DFT results

When a Sc(0001) coating on LaInO₃(001) (orthorhombic perovskite structure) is calculated with r2SCAN+rVV10 (remark: the interface didn't stay intact; this method failed its lab check), the interfacial work of separation is 4.32 J/m2, the W_ad (capped at 2γ_metal) is 3.00 J/m2 and the θ_c is 0 degrees.

We ran HSE06 on Cs₄RbCl₅ [I4/mmm] and found that its calculated bandgap is 6.21 eV.

When HgZnS₂ [Pmn2₁] is calculated with r2SCAN shifted to the HSE06 gap, the refractive index in the long-wavelength limit is 2.53, the high-frequency dielectric constant is 6.41, the n at 589 nm is 2.76, the Δn(λ → ∞) is 0.080, the 589 nm birefringence is 0.197 and the direct absorption edge (α = 1 μm⁻¹) is 1.60 eV.

We ran r2SCAN+rVV10 on Rb₈I₄Br₃Cl [R3̄m] and found that its average net Bader charge per Rb atom is 0.83 e, its average net Bader charge per I atom is -0.81 e, its average net Bader charge per Br atom is -0.84 e and its average net Bader charge per Cl atom is -0.87 e.

We ran r2SCAN with spin–orbit coupling on electron transport in orthorhombic CuS [Cmcm] (remark: The undoped crystal's own electrons and holes change the coefficient by 10 μV/K or more up to 10²¹ per cm³ at 300 K, up to 10²¹ at 600 K and up to 10²¹ at 900 K, and the second set's often at heavier doping and lower temperature too. Those values, of which some even have their sign reversed, hang on the overlap, and on giving electrons and holes the same relaxation time. r2SCAN can close a real gap. HSE06 gives these bands no gap) and found that its thermoelectric power (TEP) at 900 K with doping of 1e+18 per cubic centimetre is 24 uV/K, its thermoelectric power (TEP) at 900 K with doping of 1e+19 per cubic centimetre is 24 uV/K, its thermoelectric power (TEP) at 900 K with doping of 1e+20 per cubic centimetre is 24 uV/K and its thermoelectric power (TEP) at 900 K with doping of 1e+21 per cubic centimetre is 27 uV/K.

When Ir₄Zn [I4/m] is calculated with r2SCAN, the calculated band gap in the presence of spin-orbit coupling is 0.00 eV.

We ran r2SCAN on the (001) surface plane of Zr₄BN₂ [Cmcm] (terminated by a half layer of ZrB, with Zr beneath) and found that its WF is 3.52 eV.

We ran r2SCAN shifted to the HSE06 gap on KPt₂S₃ [R3̄m] and found that its n_o(589 nm) is 3.46 and its refractive index along the c axis at 589 nm is 2.65.

We ran r2SCAN shifted to the HSE06 gap on Li₂ScInS₄ [P2/m] and found that its refractive index n for 589 nm light polarised almost normal to the a–b plane is 2.53, its 589 nm refractive index along an indicatrix axis inclined at 8° to a is 2.70 and its refractive index at 589 nm for light polarized along b is 2.71.

When Rh3Ga5 [P-1] is calculated with r2SCAN, the electron occupation of the 4d subshell per rhodium atom is 8.4, the Rh 4d-band center vs. E_F (occupied states) is -3.13 eV, the electron occupation of the 4s subshell per gallium atom is 1.0, the Ga 4s-band center vs. E_F (occupied states) is -7.13 eV, the electron occupation of the 4p subshell per gallium atom is 2.0 and the Ga 4p-band center vs. E_F (occupied states) is -4.28 eV.

We ran r2SCAN+rVV10 on ZnAl2GeSb4 [P2221] and found that its modulus of rigidity is 32 GPa and its elastic modulus (E) is 81 GPa.

When N on O's site in K2CdO2 [Pbcn] is calculated with HSE06, the (0/+) charge transition level above the VBM is 0.76 eV, the (0/+) charge transition level below the CBM is 1.97 eV, the (-/0) charge transition level above the VBM is 2.37 eV and the (-/0) charge transition level below the CBM is 0.35 eV.

We ran r2SCANh on ZrZnPN [P3m1] and found that its E_f is -1.00 eV per atom.

When La₂ScSn₂ [P4/mbm] is calculated with r2SCAN, the electron occupation of the 5s subshell per tin atom is 1.3, the Sn 5s-band center vs. E_F (occupied states) is -7.27 eV, the electron occupation of the 5p subshell per tin atom is 3.0 and the Sn 5p-band center vs. E_F (occupied states) is -1.98 eV.

We ran r2SCAN+rVV10 on the (101) surface plane of Ba₅Ge₃O [P4/ncc] and found that its surface energy is 0.58 J/m2.

When V₂SnPt₂Se₁₀ [Cm] is calculated with MACE-MPA-0 (machine-learned potential) (remark: doubtful: it includes the strain energy of another functional's geometry), the E_f is -0.46 eV per atom.

We ran r2SCAN on CuZr4S8 [F-43m] and found that its electron occupation of the 3d subshell per copper atom is 9.7, its Cu 3d-band center vs. E_F (occupied states) is -2.48 eV, its electron occupation of the 4d subshell per zirconium atom is 2.7, its electron occupation of the 3p subshell per sulfur atom is 4.6 and its S 3p-band center vs. E_F (occupied states) is -3.99 eV.

When Y₂GeMoO₈ [I4̄] is calculated with LDA, the E_f is -3.00 eV per atom.

When the (110) surface plane of NiTaO₄ [I4₁md] (7.0 Å film) is calculated with r2SCAN, the CBM depth below vacuum is 7.27 eV.

We ran r2SCAN with HSE06 band edges on an AlSb gate electrode on a-HfO₂ (remark: a learned potential made the glass; doubtful) and found that its p-type SBH is 4.417 eV.

When Sr₃MgGe₂O₈ [P3̄m1] is calculated with r2SCAN (remark: has imaginary modes; without LO-TO splitting), the highest Γ-point phonon frequency is 871 1/cm.

We ran r2SCAN on La₄CeN₅ [I4] and found that its mean atoms-in-molecules (AIM) basin volume for La is 20.1 Å3, its mean atoms-in-molecules (AIM) basin volume for Ce is 17.8 Å3 and its mean atoms-in-molecules (AIM) basin volume for N is 16.3 Å3.

We ran r2SCAN on a V₃Bi gate electrode on a-HfO₂ (remark: a learned potential made the glass) and found that its metal work function after separation from the dielectric is 3.92 eV and its unrelaxed work of adhesion is 0.981 J/m2.

We ran PBEsol on SrCu₂As₂ [I4/mmm] and found that its magnetization M is 0.00 μ_B/atom.

We ran r2SCAN+U+rVV10 and PBEsol+U on W₆PCl₁₇ [C2] and found that its highest longitudinal piezoelectric constant e is 0.14 C/m2, its maximum longitudinal piezoelectric coefficient d_33* is 5.0 pC/N, its highest piezoelectric d constant for shear deformation is 9.3 pC/N, its abs(d_h) is 5.4 pC/N, its largest longitudinal piezoelectric voltage constant is 89.3 mV m/N and its maximum k_t² is 1.3 %.

We ran HSE06 on C₃₀H₂₂N₆ [P1̄] and found that its calculated bandgap is 1.63 eV.

We ran HSE06 on MgVCl₄ [P2/m] and found that its maximum absolute local magnetic moment on V (atomic-sphere integration) is 2.49 μB.

We ran PBEsol on La2BiAlO6 [I4/m] and found that its reflectance at 589 nm is 19.50 %, its n at 589 nm is 2.581, its optical constant k at λ = 589 nm is 0.000, its n at 193 nm is 2.305 and its optical constant k at λ = 193 nm is 1.519.

We ran r2SCAN+D4 on In2Se5 [P212121] and found that its E_f is -0.46 eV per atom.

When CsRb₃V₄F₁₂ [P6₃/mmc] is calculated with r2SCAN+U, the V/N is 16.4 Å3/atom.

When neutral La on the Y site in LaYAsSb [R3m] (28-atom cell, from the pure elements) is calculated with PBEsol, the energy of formation is 0.10 eV.

We ran r2SCAN-L on antiperovskite Ca₃SnO (remark: doubtful: the gap is so narrow that the bands may be crossed or inverted) and found that its calculated bandgap is 0.14 eV.